Computed values

formula, symmetry, system, method, remark, result
Au2In2MgNa, No. 164, -, OFR2, -, density of electronic states g(E) within roughly 0.2 eV on either side of the Fermi level 0.283 states/eV per atom
GeIn2S, No. 122, -, "derived from AMSET without the carriers' screening of phonons (r2SCAN's bands fitted to HSE06's, with spin-orbit coupling), and from the phonons' Boltzmann equation (r2SCAN+rVV10)", -, p-type zT_max at 600 K with κ_lat extrapolated from 300 K 0.494
AlLa4, No. 87, -, DFT-r2SCAN, -, modulus of rigidity 20.0 GPa; Young's modulus 50.5 GPa; Poisson ratio (ν) 0.27; D_calc 6.09 g cm⁻³; bulk modulus under hydrostatic loading 36.0 GPa; A_U 0.22
amorphous Hf0.8Sr0.2O1.8 on gallium nitride, -, -, r2SCAN with hybrid band edges, a learned potential made the glass, valence band offset of GaN with respect to Hf0.8Sr0.2O1.8 1.162 eV
D88 pentamolybdenum trisilicide, -, -, DFT-r2SCAN, -, wavelength of the reflectance dip 490 nm; reflectivity at the bottom of the spectral dip 49 %
CsHg2I6U, No. 148, -, r2SCAN+U, -, net magnetic moment μ 0.0 μB per atom
Mn3Co4Ga, I4/mmm, "(001) surface, ending in MnGa over 2 Co", DFT-r2SCAN, -, workfunction 3.9 eV
Cl6CuRbSb, No. 1, -, r2SCAN+U+rVV10, -, E_above_hull 54 meV/atom; D_calc 3.37 g cm⁻³; formation energy per atom including spin-orbit coupling -1.170 eV per atom
La2Ir4InAs3, P-4m2, -, DFT-r2SCAN, -, color coordinate L* 73; color coordinate a* 2; b* value -1; C*_ab 2
CaFe3Si2, P63/mmc, -, DFT-r2SCAN, -, color coordinate L* 76; color coordinate a* 5; b* value 6; C*_ab 8
AlPd2Sc3, No. 123, -, DFT-r2SCAN, -, ε_2^inter(0.5 eV) 51; ε_2^inter(0.75 eV) 43; ε_2^inter(1 eV) 26; ε_2^inter(1.25 eV) 19; ε_2^inter(1.5 eV) 17; ε_2^inter(2 eV) 13
Na3PuO4(OH)2, Fdd2, -, r2SCAN+U, -, E_above_hull 2 meV/atom; D_calc 4.54 g cm⁻³
AuSn (0001) on a Ti2GaC (0001) substrate, -, -, r2SCAN+rVV10, -, work of interfacial separation 3.83 J m⁻²; smallest cross-interface atomic separation 2.71 Å
S6Sn2TiV2, No. 12, -, DFT-r2SCAN, -, main component V_zz of the EFG tensor at V -3.79 ×10²¹ V/m²; vanadium electric field gradient (EFG) asymmetry parameter 0.37; size of the V NMR quadrupolar coupling C_Q 4.77 MHz; highest NQR transition frequency for V 1.01 MHz
NiSiZr, No. 62, "(101) facet, terminated by ZrSi over Zr", DFT-r2SCAN, -, surface energy γ 2.1 J m⁻²
calcium pyroselenite, No. 60, -, r2SCAN shifted to the HSE06 gap, -, refractive index along the a axis at 589 nm 1.82; b-axis refractive index at 589 nm 1.89; n_c(589 nm) 1.78